Simulation summary

1. FeTaO4 [I-4m2], -2.4% biaxial strain in the (001) plane: r²SCAN maximum zone-centre phonon frequency ω_max of the modelled cell 995.7 cm⁻¹, strain-induced change in total energy 14.22 meV per atom, avg. in-plane stress (+ = tension) -7.624 GPa
2. CuAu3Zn6 [P21/m]: r²SCAN partial DOS of Cu 3d states at EF per eV and Cu atom 0.076, partial DOS of Au 5d states at EF per eV and Au atom 0.059, partial DOS of Zn 3d states at EF per eV and Zn atom 0.005
3. VRhAu [Cmcm, orthorhombic]: r²SCAN ħω_p (intraband, unscreened) 4.55 eV, lowest of the three principal unscreened plasma energies 3.06 eV, lowest plasmon energy ħω_pl 10.42 eV, solar energy absorption of an opaque layer 38 %, luminous transmittance of a 10 nm thick film 12 %, width of the energy range where the principal components of Re ε differ in sign 0.00 eV
4. ordered Na₀.₅Li₀.₅GaS₂ [I-4, tetragonal]: PET-OMAD-S (machine-learned potential) lowest optical-branch frequency at the BZ center (negative for an imaginary mode) 94.38 cm⁻¹
5. Sr₂CaAg₉ [R-3m, rhombohedral]: r²SCAN ħω_p (intraband, unscreened) 4.07 eV, lowest of the three principal unscreened plasma energies 3.86 eV, lowest plasmon energy ħω_pl 3.47 eV, width of the transparency window above the plasmon 0.00 eV, plasmonic figure of merit −ε′/ε″ at 633 nm 2.2, solar energy absorption of an opaque layer 21 %
6. I-42d AgInS2(103) on Fm-3m MgS(100): r²SCAN+rVV10 work of separation 0.49 J/m^2, shortest distance across the interface 2.43 Å, interface dipole barrier 1.61 eV
7. CuGeAsSe [R3m]: r²SCAN, harmonic phonon cutoff frequency from r2SCAN 295 cm⁻¹, lowest cell-doubling phonon frequency (r2SCAN, negative if imaginary) 44 cm⁻¹, upper edge divided by lower edge of the lowest-frequency gap in the r2SCAN phonon spectrum (set to 1 without a gap) 1.08, single-axis r.m.s. atomic displacement √⟨u²⟩ of Ge at T = 0 K (r2SCAN meta-GGA) 0.0417 Å, average vibrational frequency of Ge (r2SCAN) 179 cm⁻¹, mean force constant of Ge (r2SCAN) 164 N/m
8. SrCu₂GaF₈ [P-1, triclinic]: r²SCAN elastic constant C24 -6.9 GPa, elastic constant C25 -1.0 GPa, elastic constant C26 -16.3 GPa, elastic constant C34 5.3 GPa, elastic constant C35 10.6 GPa, elastic constant C36 -6.5 GPa
9. Ba on α-Ga2O3(0001): r²SCAN interface energy -3.62 J/m^2
10. Ti₂Ta₂C₃ [C2/m, monoclinic]: r²SCAN density of states at the Fermi energy including spin-orbit interaction 0.27 per eV per atom, cohesive energy with SOC 7.59 eV atom⁻¹
11. Sc2Mn3Ni [C2/m]: r²SCAN relative change in magnetic moment per unit volumetric strain, (dM/M)/(dV/V) 1.10, B 76.9 GPa
12. C₂₄H₂₀N₂O₆ [P-1, triclinic]: r²SCAN+rVV10 modulus of elasticity in shear 5.7 GPa, tensile modulus 15.0 GPa, Poisson's coefficient ν 0.31, density ρ 1.51 g/cm³, B 12.5 GPa, universal anisotropy factor AU 5.8
13. RaSrO₂ [R-3m, rhombohedral]: r²SCAN electron effective mass mn* (density of states) 1.2 mₑ, effective density of states in the conduction band at 300 K 3.4e+19 cm^-3, energy separation to the next conduction band 3.18 eV, valence-band hole effective mass 2.2 mₑ, hole density-of-states effective mass 7.0 mₑ, hole effective density of states (Nv) at 300 K 4.6e+20 cm^-3
14. Y₂InS [R-3m, rhombohedral]: r²SCAN+rVV10 incompressibility 75 GPa
15. Zn2P2S6 [C2/m], at 300 K: r²SCAN+rVV10 third-order force as a percentage of the second-order force for classical thermal displacements 15, four-phonon share of heat-carrying phonon scattering in per cent 14, coherence contribution to lattice thermal conductivity in percent 14
16. CeNi2Sn2 [I4/mmm]: r²SCAN maximum local spin magnetic moment μ_spin within a sphere 1.00 Bohr magnetons